Simulation summary

Nb2PtSe4S2 in C2/m by r2SCAN+rVV10 => resistivity times mean free path along worst axis 989 ×10⁻¹⁶ Ω m²
ordered Ga0.5Al0.5N in P3m1, No. 156 by HSE => complexity factor of the electrons in HSE06 1, electron mass in HSE06, in the lightest direction 0.26 mₑ, electron mass in HSE06, in the heaviest direction 0.26 mₑ, least vertical distance from the electrons' band to the next, near its edge, in HSE06 2.7 eV, assured complexity factor of the electrons in HSE06 1, assured density-of-states mass of the electrons in HSE06 0.26 mₑ
Na3BiNp2Se6 in C2/m, No. 12 by r2SCAN+rVV10 => electrons per atom (filled shells, Se 4p) 4.7, band centre from the valence band top (filled shells, Se 4p) -2.75 eV
Ta2ReMn in Fm-3m, No. 225, double counting: fixed, bands: r2scan, kelvin: 600 by r2SCAN+DMFT at 600 K with a fixed double counting => magnetic ions' share of the states at the poorer edge of the gap by DMFT, taken as 0 if there is no gap or a wide band sets it 0.00 %
Ag2HgSnSeS3 in Cm, No. 8 by r2SCAN+rVV10 => energy above hull 31 meV/atom, cohesive energy 3.09 eV/atom, density 5.90 g/cm³, formation energy with spin-orbit coupling -0.282 eV/atom
Pt2B(10-10)/cubic PbTiO3(100) junction by r2SCAN+rVV10 => shortest distance across 1.31 Å, interface dipole 1.89 eV
RhTe2 (rhodium ditelluride) in Pnma, No. 62 by r2SCAN+rVV10 => formation energy -0.45 eV/atom
YRhZn in Pnma, No. 62 by r²SCAN => quadrupole coupling size (Zn) 7.61 MHz, highest NQR line (Zn) 2.20 MHz
Ba2VO4Cl in Pbcm by r²SCAN => mean Bader basin volume (Ba) 25.1 Å³, mean Bader basin volume (V) 7.5 Å³, mean Bader basin volume (O) 17.2 Å³, mean Bader basin volume (Cl) 35.3 Å³
Cd7S4Se3 in Imm2, No. 44 by r²SCAN => calculated band gap 1.26 eV
Ag2Ga2Te3Se in C2, No. 5, H interstitial (H_i) by r2SCAN+rVV10 with HSE06 band edges => transition level above valence band (+1/-1) 0.70 eV, transition level below conduction band (+1/-1) 0.55 eV
Pd4Cu3Ge2 in C2/m, No. 12 by r²SCAN => reflectance (450 nm) 45 %, reflectance (550 nm) 51 %, reflectance (633 nm) 61 %, reflectance (650 nm) 63 %
MgCu2Au2 in C2/m, No. 12 by r²SCAN => quadrupole coupling size (Cu) 5.05 MHz, highest NQR line (Cu) 2.81 MHz
KNO2 (potassium nitrite) in Cm, No. 8 by r²SCAN => powder d 0.73 pm/V, largest d with pump and harmonic polarised alike 1.16 pm/V, Miller ratio 0.632 pm/V
ScZrSe in Cmcm, No. 63 by r²SCAN => elastic constant (C11) 160 GPa, elastic constant (C12) 66.9 GPa, elastic constant (C13) 21.4 GPa, elastic constant (C22) 175 GPa, elastic constant (C23) 45.4 GPa, elastic constant (C33) 200 GPa
Hg2Ga4GeSiP8 in Pm, (023) surface by r²SCAN => surface energy 0.64 J/m2